{"formula": "trigonal PtTiHfS6", "sg": "No. 156", "case": "As substitutional on S (As_S) (site 6 of 6), on 1 of 24 sublattice sites", "xc": "HSE06+D3(BJ)", "calculated width of the largest electronic gap close to EF [eV]": 0.427, "calculated E_LUMO − E_HOMO [eV]": 0.000}